{"formula": "Fe3Ni4Al", "sg": "I4/mmm", "xc": "r2SCAN", "r2SCAN saturation magnetization μ_0M_s [T]": 1.41, "magnetocrystalline anisotropy field from self-consistent r2SCAN calculations [T]": -1.33, "self-consistent r2SCAN energy-product limit [kJ/m³]": 0, "magnetic hardness parameter κ (self-consistent r2SCAN)": 0.00}
{"formula": "orthorhombic PrNiGe2(131) slab", "sg": "Cmcm", "xc": "r2SCAN", "H adsorption energy (r2SCAN) [eV]": -0.251, "energy of adsorption of CO (r²SCAN meta-GGA) [eV]": -1.86, "difference in adsorption energy (H minus CO) at the r2SCAN level [eV]": 1.61}
{"formula": "orthorhombic Ni13Ir3", "sg": "Amm2", "xc": "r2SCAN", "density of states at the Fermi energy [per eV per atom]": 1.18}
{"formula": "trigonal Mg4TaNbO9", "sg": "P3c1", "xc": "HSE06+BSE", "E_B of the lowest-lying direct exciton [eV]": 1.363, "excitation energy of the lowest-lying bright excitonic state [eV]": 4.318, "RI at 589 nm (incl. excitons)": 1.990}
{"formula": "monoclinic ScIn2AlN4", "sg": "P2/m", "xc": "MACE-MPA-0 (machine-learned potential)", "G_VRH [GPa]": 106.4, "VRH-averaged elastic modulus E [GPa]": 269.2, "isotropic Poisson ratio (VRH)": 0.265, "longitudinal sound velocity v_l (polycrystalline) [km/s]": 7.189, "shear sound speed (polycrystalline) [km/s]": 4.066, "elastic Debye temperature θ_D [K]": 595.9}
{"formula": "tetragonal MgZn2O3", "sg": "I-4m2", "case": "+2% (001) biaxial strain", "xc": "HSE06+BSE", "RI at 589 nm (incl. excitons)": 2.081}
{"formula": "hexagonal gallium monosulfide", "case": "neutral V_Ga, at the Ga-rich extreme", "xc": "r2SCAN+rVV10", "formation energy [eV]": 3.1}
{"formula": "monoclinic CaLaAgFeO6", "sg": "Pc", "xc": "r2SCAN+U", "magnetic moment [μ_B/atom]": 0.0}